Simulation summary

Crystal; Symmetry; Functional; Result
trigonal Zn4S3Te; P3m1; MACE-MPA-0 (machine-learned potential); "volume of the conventional unit cell 178.7 Å³; number of formula units Z 1"
SrGa4O7; C2/c; DFT-r2SCAN; "cell volume (48 atoms) 683.0 Å³; volume per atom 14.23 Å³"
cubic Mg4PbSiO8; F-43m; SCAN; "unit-cell volume 595.4 Å³; number of formula units Z 4"
LiBaSr3B3N6; R-3m; DFT-r2SCAN; volume of the conventional unit cell (hexagonal axes, 42 atoms) 643.3 Å³
rock-salt cesium hydride; Fm-3m; DFT-PBEsol; "cell volume V 243.7 Å³; number of atoms in the cell 8"
triclinic LiAgB2O4; P-1; r2SCAN+rVV10; "volume of the conventional unit cell 166.2 Å³; number of formula units Z 2"
trigonal barium calcium platinum oxide (Ba3CaPt2O9); P-3m1; DFT-r2SCAN; "conventional cell volume 212.4 Å³; number of formula units Z 1"
cubic potassium manganese hydride (KMnH3); Pm-3m; DFT-r2SCAN; "unit cell volume 61.25 Å³; number of atoms in the cell 5; volume per atom 12.25 Å³"
tetragonal zinc beryllium selenide (ZnBe4Se5); I-4m2; DFT-r2SCAN; "cell volume V 364.8 Å³; number of formula units Z 2"
Mg3Cu2; P4/mbm; DFT-r2SCAN; "unit-cell volume 169.1 Å³; number of atoms in the cell 10; volume per atom 16.91 Å³"
orthorhombic Ba2IrHO3; Immm; DFT-r2SCAN; unit cell volume (14 atoms) 208.0 Å³
monoclinic ordered Ge0.25Si0.75O2; C2; DFT-r2SCAN; "volume of the unit cell 344.2 Å³; number of atoms in the cell 24; volume per atom 14.34 Å³"
zinc-blende boron phosphide; -; DFT-PBE; "volume of the conventional unit cell 93.97 Å³; number of formula units Z 4"
2H β-gallium(II) selenide; -; DFT (LDA); unit cell volume (Z = 4) 188.6 Å³
orthorhombic lead metastannate; Imma; DFT-r2SCAN; "unit cell volume 270.2 Å³; number of atoms in the cell 20"
orthorhombic lead copper platinum oxide (PbCuPt2O6); Cmmm; DFT-r2SCAN; "volume of the unit cell 245.7 Å³; number of atoms in the cell 20; volume per atom 12.28 Å³"
monoclinic indium gallium arsenide (In3Ga2As5); Cm; PET-OMAD-S (machine-learned potential); "unit-cell volume 518.8 Å³; number of formula units Z 2"
orthorhombic Pd-Cd compound Pd2Cd5; Ibam; DFT-r2SCAN; "unit cell volume (28 atoms) 535.9 Å³; volume per atom 19.14 Å³"
tetragonal europium iron phosphide (EuFe4P2); P42/mnm; PBE+U; "volume of the unit cell 186.9 Å³; number of formula units Z 2; volume per atom 13.35 Å³"
rhombohedral barium bismuth fluoride (BaBiF5); R3m; PBE0; unit cell volume (hexagonal axes, 21 atoms) 312.9 Å³
alpha-Al4SiC4; -; r2SCAN-L; "conventional cell volume 200.6 Å³; number of atoms in the cell 18; volume per atom 11.15 Å³"
cubic silver thallium zirconium sulfide (Ag3TlZrS4); P-43m; DFT-r2SCAN; volume of the unit cell (9 atoms) 246.2 Å³
cubic scandium rhodium arsenide (Sc4Rh7As6); Im-3m; DFT-r2SCAN; "volume of the conventional unit cell (34 atoms) 539.6 Å³; volume per atom 15.87 Å³"
L21 Ni2ZrIn; -; DFT-PBE; unit cell volume (Z = 4) 252.6 Å³